DFT results

compound, symmetry, method, result
Sc3S2, #166, r²SCAN, imaginary part of the interband dielectric function at 0.5 eV 48; imaginary part of the interband dielectric function at 0.75 eV 38; imaginary part of the interband dielectric function at 1 eV 38; imaginary part of the interband dielectric function at 1.25 eV 24; imaginary part of the interband dielectric function at 1.5 eV 17; imaginary part of the interband dielectric function at 2 eV 9.6
Zr3Ni4Al2, C2/m, r²SCAN, imaginary part of the interband dielectric function at 0.5 eV 80; imaginary part of the interband dielectric function at 0.75 eV 58; imaginary part of the interband dielectric function at 1 eV 38; imaginary part of the interband dielectric function at 1.25 eV 31; imaginary part of the interband dielectric function at 1.5 eV 27; imaginary part of the interband dielectric function at 2 eV 19
YRhSn, #62, r²SCAN, imaginary part of the interband dielectric function at 0.5 eV 53; imaginary part of the interband dielectric function at 0.75 eV 49; imaginary part of the interband dielectric function at 1 eV 31; imaginary part of the interband dielectric function at 1.25 eV 18; imaginary part of the interband dielectric function at 1.5 eV 13; imaginary part of the interband dielectric function at 2 eV 13
AgMg5Se6, #12, r²SCAN, imaginary part of the interband dielectric function at 3 eV 0.16; imaginary part of the interband dielectric function at 5 eV 8.7